Calculated properties

## LaNi8Si3 (C2/c)
r2SCAN results
volume per atom: 12.4 Å³ per atom

## langasite Ba3Co3(TeO6)(PO4)2
r2SCAN+U results
bulk modulus B0: 85 GPa

## Ti2NbP (No. 63)
r2SCAN results
resistivity × MFP, worst axis: 21.0 ×10⁻¹⁶ Ω m²

## Cs2MoAs2O9 (No. 2)
r2SCAN results
per-atom electron population of the occupied As(4p) states: 1.2
centre of gravity of the occupied As 4p states with respect to the top of the valence band: -4.32 eV
per-atom electron population of the occupied O(2p) states: 4.9
centre of gravity of the occupied O 2p states with respect to the top of the valence band: -2.04 eV

## Sr2CuNSe (No. 123)
HSE06 results
computed minimum vertical gap between the valence and conduction bands: 1.65 eV
bandgap calculated with spin–orbit coupling (SOC): 0.97 eV

## RbNaSrCl4 (No. 11)
r2SCAN+rVV10 results
EFG tensor eigenvalue Vzz for Rb: -3.77 ×10²¹ V/m²
η of the EFG at Rb: 0.04
abs(CQ) for Rb: 12.2 MHz
highest Rb NQR frequency: 6.09 MHz
EFG tensor eigenvalue Vzz for Na: -1.10 ×10²¹ V/m²
η of the EFG at Na: 0.33

## Na3InCl6 (No. 163)
r2SCAN+rVV10 results
one-dimensional rms displacement of Na atoms at 0 K: 0.075 Å
one-dimensional rms displacement of In atoms at 0 K: 0.044 Å
one-dimensional rms displacement of Cl atoms at 0 K: 0.065 Å

## monoclinic Zn3Mo2O9(101)/tetragonal ZnP2(001) stack, coincidence cell 2
r2SCAN+rVV10 with HSE06 band edges results
valence-band offset (Zn3Mo2O9 minus ZnP2): -2.26 eV
conduction-band offset (Zn3Mo2O9 minus ZnP2): 0.0181 eV

## Ti5MnRu4 (No. 123)
r2SCAN results
absorption cross section per unit volume of a small sphere in water from 400 to 700 nm: 7.1 μm²/μm³
absorption cross section per unit volume of a small sphere in water from 700 to 1350 nm: 3.3 μm²/μm³

## GaZr5S8 (No. 12)
r2SCAN results
resistivity × MFP, worst axis: 79.7 ×10⁻¹⁶ Ω m²

## CrSiSe3 (No. 148)
r2SCAN + SOC results
anisotropy constant K: -0.052 MJ/m³
magnetocrystalline energy: -0.036 meV per magnetic atom

## Nb15In (No. 221)
PBEsol results
volume per atom: 17.7 Å³ per atom

## Ba7Sc(BO3)6 (No. 148)
r2SCAN results
one-dimensional rms displacement of Ba atoms at 298 K: 0.104 Å
one-dimensional rms displacement of Sc atoms at 298 K: 0.081 Å
one-dimensional rms displacement of B atoms at 298 K: 0.092 Å
one-dimensional rms displacement of O atoms at 298 K: 0.113 Å

## RbPdTe (No. 12)
r2SCAN+rVV10 results
volume per atom: 32.3 Å³ per atom

## Sr3Nb2O7 (I4/mmm)
r2SCAN results
resistivity × MFP, worst axis: 421 ×10⁻¹⁶ Ω m²

## HfWNi2B2 (Pmn21)
r2SCAN results
density: 12.69 g/cc
signed distance to the hull of all other phases (positive above): 80 meV per atom
E_coh: 6.55 eV/atom
DOS at EF: 0.19 per eV per atom

## Hf4CrC3P2 (No. 164)
r2SCAN results
net magnetization: 0.00 μB per atom

## HgCd2PuO6 (No. 1)
r2SCAN+U results
per-atom electron population of the occupied Hg(5d) states: 9.8
centre of gravity of the occupied Hg 5d states with respect to the top of the valence band: -5.67 eV
per-atom electron population of the occupied Cd(4d) states: 9.9
centre of gravity of the occupied Cd 4d states with respect to the top of the valence band: -7.21 eV
per-atom electron population of the occupied Pu(6d) states: 1.7
centre of gravity of the occupied Pu 6d states with respect to the top of the valence band: -3.97 eV

## rock-salt SrS, Cr_{Sr}
r2SCAN+rVV10 with HSE06 band edges results
zero-phonon line for electron capture in charge state +1: 1.78 eV
average phonon energy for electron capture in charge state +1: 25 meV

## NiSi4P3 (No. 160), spin-orbit: if heavy
r2SCAN with the coupling to phonons results
linear specific heat coefficient γel (r2SCAN, incl. any SOC correction): 4.23 mJ/(mol K²)

## CaPdSeO6 (No. 149), n-type conduction
HSE06 + SOC results
(PF/τ)_max (300 K): 15 ×10¹⁰ W/(m K² s)
(PF/τ)_max (600 K): 27 ×10¹⁰ W/(m K² s)
(PF/τ)_max (900 K): 30 ×10¹⁰ W/(m K² s)

## La3Pd4Si4 (No. 71)
r2SCAN results
average net Bader charge per La atom: 1.59 e
average net Bader charge per Pd atom: -0.95 e
average net Bader charge per Si atom: -0.24 e

## La2SnSi2 (No. 127)
r2SCAN results
La 5d PDOS at EF (states/eV/La atom): 0.54
La 4f PDOS at EF (states/eV/La atom): 0.12
Sn 5s PDOS at EF (states/eV/Sn atom): 0.077
Sn 5p PDOS at EF (states/eV/Sn atom): 0.39
Si 3p PDOS at EF (states/eV/Si atom): 0.22

## Zr4C3P (No. 166)
HSE06 results
volume per atom: 14.2 Å³ per atom

## Ca2NiP2 (No. 12)
r2SCAN results
per-atom electron population of the occupied Ni(3d) states: 9.0
EF-referenced center of mass of the occupied Ni 3d partial DOS: -1.94 eV
per-atom electron population of the occupied P(3p) states: 4.4
EF-referenced center of mass of the occupied P 3p partial DOS: -2.93 eV

## FeRh5Zn2 (I4/mmm)
r2SCAN results
Fe 3d PDOS at EF (states/eV/Fe atom): 0.32
Rh 4d PDOS at EF (states/eV/Rh atom): 0.74
Zn 3d PDOS at EF (states/eV/Zn atom): 0.016

## KNa3Cu2P2 (No. 6)
r2SCAN results
hole effective mass along b: 0.56 m_e
hole mass 3° off the c-axis: 1.4 m_e
hole effective mass at 3° from the a* axis: 3.5 m_e

## TiTaCr4 (No. 216), under biaxial strain of +2% in the (110) plane, other dimensions fixed
r2SCAN results
average nearest-neighbor distance ⟨dNN⟩: 2.580 Å
minimum distance from Ti to its nearest neighbors: 2.856 Å
longest Ti bond length in the first coordination shell: 3.025 Å

## Mg3La3Pt2Pd (No. 189)
HSE06 results
remark: doubtful: it includes the strain energy of another functional's geometry
heat of formation: -0.93 eV/atom

## Sr4PdIn (No. 15)
r2SCAN results
net magnetization: 0.07 μB per atom

## MnPd4Au4 (I4/mmm)
r2SCAN results
unscreened free-carrier plasma energy ħω_p: 6.37 eV
lowest-energy plasmon: 22.64 eV
localized surface plasmon resonance quality factor −ε1/ε2 at 633 nm: 0.30
αs (opaque sample): 36 %
luminous transmittance of a 10 nm thick film: 27 %
spectral width of the hyperbolic regime: 0.00 eV

## NiAuTe2 (R-3m)
r2SCAN+rVV10 results
EFG tensor eigenvalue Vzz for Ni: 3.11 ×10²¹ V/m²
η of the EFG at Ni: 0.00
abs(CQ) for Ni: 12.2 MHz
highest Ni NQR frequency: 6.10 MHz
η of the EFG at Te: 0.00